crystal	space group	functional	remark	result
monoclinic Zr2Ti4C3Sb3	C2/c	r²SCAN	-	unit cell volume (48 atoms) 767.0 Å³
rhombohedral CSi7	R3m	PBE	-	unit cell volume (hexagonal axes, 24 atoms) 429.1 Å³; volume per atom 17.88 Å³
rhombohedral HfSn6Te8	R-3	r2SCAN+rVV10	-	unit cell volume (hexagonal axes, Z = 3) 1586 Å³; volume per atom 35.24 Å³
NaDy(SO4)2·H2O	P3121	r²SCAN	-	unit cell volume (Z = 3) 511.2 Å³
rhombohedral MgHgSbBr	R3m	LDA	-	unit cell volume (hexagonal axes) 388.9 Å³; number of atoms in the cell 12
trigonal GaAl2Sb3	P3m1	PET-OMAD-S (machine-learned potential)	-	unit cell volume (6 atoms) 173.6 Å³
rhombohedral MgGeSe3	R-3	r²SCAN	-	unit cell volume (hexagonal axes, 30 atoms) 675.9 Å³; volume per atom 22.53 Å³
BeCu2GeS4	C2	PBEsol	doubtful: it relaxed to a cell whose proportions differ from the given one's by over 8%	unit cell volume 269.0 Å³; number of formula units Z 2